{"formula": "YAg2Si2", "sg": "Fmmm", "xc": "r2SCAN meta-GGA", "unit cell volume (Z = 4) [Å³]": 367.6}
{"formula": "TaBC2", "sg": "R-3m", "xc": "r2SCAN meta-GGA", "cell volume (hexagonal axes) [Å³]": 140.8, "number of atoms in the cell": 12}